DFT results

According to r2SCAN, LuO3Y in P63/mmc, hexagonal has a distance to the next valence band of 0.32 eV. According to r2SCAN+rVV10, LiGa4I5 in I4 has a distance to the next valence band of 0.23 eV. According to r2SCAN+rVV10, Ga2NaTe4Tl in I422, tetragonal has a distance to the next valence band of 0.22 eV. According to r2SCAN, Ag2O11Te4 in P-1, triclinic has a distance to the next valence band of 0.01 eV. At the r2SCAN+rVV10 level, CdCu2GeSeTe3 in Cm, monoclinic shows a distance to the next valence band of 0.03 eV. According to r2SCAN+rVV10, NbTeI3 in P2/c has a distance to the next valence band of 0.07 eV. According to r2SCAN, Al2C3N6 in R-3c, rhombohedral has a distance to the next valence band of 0.00 eV. According to r2SCAN, AgBa4O12Sb3 in Im-3m, cubic has a distance to the next valence band of 0.00 eV.